First-principles data

SrIn2TiO6 (strontium indium titanium oxide) [R32, No. 155] was studied in BLYP, where its unit cell volume (hexagonal axes, Z = 3) equals 438.4 Å³ and its volume per atom equals 14.61 Å³. intermetallic SrHgCd [P-6m2, No. 187] was studied in r²SCAN, where its unit cell volume (3 atoms) equals 86.97 Å³.